DFT results

| Compound | Symmetry | Method | Result |
|---|---|---|---|
| SnSe | Pmn21, orthorhombic | r2SCAN | cell volume V 118.4 Å³; number of formula units Z 2 |
| ZnFeRbAs2 | P42/mmc, tetragonal | r2SCAN+rVV10 | unit cell volume (Z = 2) 232.0 Å³ |
| In6CoO12 | R-3, rhombohedral | r2SCAN | unit cell volume (hexagonal axes) 674.3 Å³; number of formula units Z 3; volume per atom 11.83 Å³ |
| Cu4AgNi2 | Imm2, orthorhombic | vdW-DF3-opt2 | unit cell volume 168.0 Å³; number of formula units Z 2; volume per atom 12.00 Å³ |
| AlGaP2 | I-42d, tetragonal | PET-OMAD-S (machine-learned potential) | volume of the conventional unit cell 324.7 Å³; number of formula units Z 4; volume per atom 20.29 Å³ |
| Ir6GeP2 | Immm | r2SCAN | unit cell volume 265.1 Å³; number of formula units Z 2; volume per atom 14.73 Å³ |
| TiSc2SrS6 | C2/m, monoclinic | r2SCAN | cell volume V (20 atoms) 484.2 Å³; volume per atom 24.21 Å³ |
| NiB | Pnma, orthorhombic | r2SCAN | unit cell volume 63.37 Å³; number of formula units Z 4 |
| Th2AsON | P2/m | HSE06 | unit cell volume (Z = 2) 197.2 Å³; volume per atom 19.72 Å³ |
| PtNi | Pm-3m, cubic | SevenNet-0 (machine-learned potential) | unit cell volume (2 atoms) 26.58 Å³ |
| SbNbTe4 | Imma, orthorhombic | PET-OMAD-S (machine-learned potential) | conventional cell volume (Z = 4) 737.0 Å³ |
| rock-salt ScS | Fm-3m | MACE-MPA-0 (machine-learned potential) | unit-cell volume (8 atoms) 140.9 Å³ |
| KTb2CuSe4 | Cmcm | r2SCAN | volume of the conventional unit cell (Z = 4) 824.0 Å³ |
| NiCo2Ag | Pmm2, orthorhombic | PBE | cell volume (Z = 1) 50.90 Å³ |
| LaHfO | P-3 | r2SCAN | unit cell volume (Z = 24) 1382 Å³ |
| Ni2CoSi6 | P-3m1, trigonal | PBEsol | conventional cell volume 114.5 Å³; number of formula units Z 1 |